Simulation summary

## CaCrGe3 [P63/mmc]
r2SCAN results
DOS(E$_F$): 0.070 per eV per atom